CaAu2Sn2 in C2/m by DFT-PBEsol -> v_t (polycrystal) 1.431 km/s, Debye temperature derived from elastic moduli 166.8 K
Cu2GeS2Te in Imm2 by DFT-r2SCAN -> v_t (polycrystal) 2.501 km/s, Debye temperature derived from elastic moduli 302.1 K
W2Mo2SiGe7 in I4mm by PET-OMat-S (machine-learned potential) -> v_t (polycrystal) 3.584 km/s, Debye temperature derived from elastic moduli 475.1 K
SrMgZnCuSi2 in C2/m by PET-OMat-S (machine-learned potential) -> v_t (polycrystal) 2.824 km/s, Debye temperature derived from elastic moduli 348.8 K
Sc4CoCu3 in P4/mmm by DFT-r2SCAN -> v_t (polycrystal) 2.988 km/s, Debye temperature derived from elastic moduli 388.6 K
NiNb in P2_1/m by DFT-HSE06 -> v_t (polycrystal) 2.724 km/s, Debye temperature derived from elastic moduli 378.4 K
Zn2SnSiSb3P in P1 by PET-MAD-S 1.6 (machine-learned potential) -> v_t (polycrystal) 2.439 km/s, Debye temperature derived from elastic moduli 269.1 K
Nb4Pd3PtGe4 in Pm by PET-OMat-S (machine-learned potential) -> v_t (polycrystal) 2.598 km/s, Debye temperature derived from elastic moduli 342.9 K
Cr3FeCo8 in Cm by MACE-MPA-0 (machine-learned potential) -> v_t (polycrystal) 3.493 km/s, Debye temperature derived from elastic moduli 525.4 K
In2AlGaP2As2 in P2 by DFT-r2SCAN -> v_t (polycrystal) 2.918 km/s, Debye temperature derived from elastic moduli 334.4 K
WRh3 in I4/mmm by DFT-r2SCAN -> v_t (polycrystal) 3.356 km/s, Debye temperature derived from elastic moduli 460.6 K
Nb8Sn3AuC4 in Imm2 by PET-OMat-S (machine-learned potential) -> v_t (polycrystal) 3.053 km/s, Debye temperature derived from elastic moduli 403.1 K
Ba2CaB2Te2Se4 in P-1 by DFT-r2SCAN -> v_t (polycrystal) 1.659 km/s, Debye temperature derived from elastic moduli 175.9 K
RbK2P in Pm-3m by SevenNet-l3i5 (machine-learned potential) -> v_t (polycrystal) 1.432 km/s, Debye temperature derived from elastic moduli 138.8 K
BaSrIr2 in Pmc2_1 by PET-OMat-S (machine-learned potential) -> v_t (polycrystal) 1.510 km/s, Debye temperature derived from elastic moduli 162.3 K
CoWN2 in P6_3mc by DFT-PBEsol (remark: not the ground state) -> v_t (polycrystal) 3.354 km/s, Debye temperature derived from elastic moduli 516.8 K